DFT results

r2SCAN+rVV10 predicts that K2MgSnPo4 (I-42m) has a V/N of 35.9 A^3/atom.
r2SCAN+rVV10 gives C8H26In2N4 (P-1) a V/N of 8.8 A^3/atom.
r2SCAN predicts that a self-localized electron in CsScMo2O8 (P-3m1) has a self-trapping energy of 0.50 eV, an Ec − Et of 1.55 eV, a strain energy of the distorted lattice of 1.05 eV and a hopping activation energy Ea of 0.26 eV.
r2SCAN gives ZrAl2 (P6_3/mmc) an absorption cross section per unit volume of a small sphere in water from 400 to 700 nm of 11 μm²/μm³ and an absorption cross section per unit volume of a small sphere in water from 700 to 1350 nm of 3.8 μm²/μm³.
r2SCAN with HSE06 band edges gives Ti on the Bi site in monoclinic Bi4Ti3O12 (site 2a at 0.45 0.25 0.74, in the growth that favours it most) a formation energy E_f of the defect with charge 0 for a Fermi level at the top of the valence band of 2.12 eV.
r2SCAN+D3(BJ) predicts that perfluoronaphthalene (C10F8) (+2.4% uniaxial strain along [010], other dimensions held) (remark: doubtful) has an effective mass of electrons of 8.94 mₑ.
PBEsol predicts that RbAuSeS2 (C2/c) has a V/N of 26.9 A^3/atom.
r2SCAN+rVV10 gives MgSnTe2 (P3m1) a number of 5s electrons per tin atom in filled states of 1.9, a DOS-weighted average of E − E_VBM over occupied Sn 5s states of -5.80 eV, a number of 5p electrons per tin atom in filled states of 1.9, a number of 5s electrons per tellurium atom in filled states of 1.8, a DOS-weighted average of E − E_VBM over occupied Te 5s states of -11.05 eV and a number of 5p electrons per tellurium atom in filled states of 4.8.
r2SCAN gives Ag2HfF6 (P-62m) a vibrational free energy at 50 K of 44 meV atom⁻¹, a vibrational free energy at 100 K of 41 meV atom⁻¹, a vibrational free energy at 200 K of 25 meV atom⁻¹, a vibrational free energy at 298 K of 0.0 meV atom⁻¹, a vibrational free energy at 600 K of -117 meV atom⁻¹ and a vibrational free energy at 1000 K of -329 meV atom⁻¹.
HSE06 predicts that Hg7Se5Te2 (R3m) has a calculated bandgap energy of 0.00 eV.
r2SCAN gives SrYAgS3 (P2_1/m) a valence-band separation Ev1 − Ev2 of 0.32 eV.
optB88-vdW predicts that NbRu4Zn2Ge (P4/mmm) has a V/N of 14.4 A^3/atom.
HISS+SOC gives WPtGe (P4/nmm) a density of states within about 0.2 eV of the Fermi energy of 0.482 states/eV per atom.
HSE06 predicts that Pt5Al (P4/mmm) has a frequency of the lowest Γ-point optical mode (negative values denote imaginary frequencies) of 50.88 cm^-1.
HSE06+SOC gives the InP/In0.9375Al0.0625As0.125P0.875 heterojunction, pseudomorphic on InP(001) a barrier height for electrons going from the first layer to the second layer of 0.026 eV, a barrier height for holes going from the first layer to the second layer of -0.049 eV, a calculated band gap Eg of the first layer of 1.384 eV and a calculated band gap Eg of the second layer of 1.362 eV.
r2SCAN with HSE06 band edges gives Mg on the In site in stannite-type CuZn2InSe4 (remark: further charges may be stable) a trap level Et − Ev (0/-) of 0.21 eV and a trap depth Ec − Et (0/-) of 1.23 eV.